First-principles data

C16H12F3NO2 in P-1 by r2SCAN+rVV10 shifted to the HSE06 gap => calculated E_onset − E_g 0.00 eV, direct absorption onset at α = 10 μm⁻¹ 4.25 eV, linear absorption coefficient (direct transitions, 589 nm) 0.00 per μm, photovoltaic efficiency limit of a 0.5 μm film from direct optical transitions 8.8 %
Pd6Pt2Cu in C2/m by DFT-r2SCAN => reflectivity for light of wavelength 450 nm 65 %, reflectivity for light of wavelength 550 nm 73 %, reflectivity for light of wavelength 633 nm 75 %, reflectivity for light of wavelength 650 nm 76 %
Ca2Ge3 in Cmcm by DFT-r2SCAN => ħω_p (intraband, unscreened) 3.51 eV, minimum unscreened ħω_p over polarizations 2.60 eV, first (lowest) plasmon energy 13.63 eV, −ε_1/ε_2 at 633 nm 0.11, solar absorptivity of the opaque material 51 %, visible transmittance T_vis at a film thickness of 10 nm 36 %
Tl2Hg2PdCl8 in C2/m by r2SCAN + SOC (remark: The holes are so heavy that they may hop rather than move in bands, which the calculation assumes) => undoped Seebeck coefficient at 900 K in the density-of-states scattering model -973 μV K⁻¹
Fe2Rh2Pt5 in Fmmm, (001) surface, 11.5-Å-thick slab by DFT-r2SCAN => average DOS within approximately ±0.2 eV of the Fermi level 0.823 states/eV per atom, spin polarisation in the vicinity of the Fermi level -6.61 %, largest single-site spin moment (m_max) 3.513 μB
SrCu2 in C2/m by DFT-r2SCAN => partial DOS of Sr 4d states at E_F per eV and Sr atom 0.63, partial DOS of Cu 3d states at E_F per eV and Cu atom 0.079
Al0.75B0.25N in P6_3mc, random alloy by DFT-r2SCAN => average first-neighbour Al–N interatomic distance 1.88 Å, average first-neighbour B–N interatomic distance 1.68 Å
Ba2MgF6 in P2_1/c by DFT-r2SCAN => energy above hull (E_hull) 51 meV per atom, atomisation energy per atom 5.25 eV atom⁻¹, D_calc 4.48 g/cc
cubic GaAs(110)/cubic Ge(110) heterostructure by r2SCAN+rVV10 with HSE06 band edges => ΔE_v (film relative to the substrate) -0.58 eV [experiment: the interface of Ge with GaAs: valence band offset = 0.5 eV (in size, (111) face, GaAs 2x2 starting surface)]
LaTh4Se5 in C2/m by r2SCAN+rVV10 => abs. cross section per particle volume (small sphere in water, 400–700 nm) 39 μm²/μm³, abs. cross section per particle volume (small sphere in water, 700–1350 nm) 4.2 μm²/μm³
Ti5Ge3 in P6_3/mcm, Cu at the Ge position, 1 out of 12 by DFT-PBEsol => average DOS within approximately ±0.4 eV of the Fermi level 0.770 states/eV per atom
NbMo in C2/m by vdW-DF => volume per atom 17.4 A^3/atom